DFT results

## cubic Nb$_3$Os (space group Pm-3n), at the lattice parameters of Mo$_3$Os
DFT-PBEsol results
electron-phonon coupling strength λ: 0.405
300 K electron mean free path: 6.392 nm

## hexagonal TmPtGa (space group P-62m)
DFT-PBE results
atomic volume: 19.3 Å3/atom